DFT results

zinc-blende CoO by r2SCAN => mass per unit volume 5.44 g/cm³, decomposition energy (negative if stable) 65 meV per atom, crystal binding energy relative to isolated atoms 4.88 eV per atom [observed: CoO (Fm-3m): density 6.44 g/cm³ (single crystal, 298 K), cohesive energy 911.8 kJ/mol (298.15 K, atomisation enthalpy at 298 K)]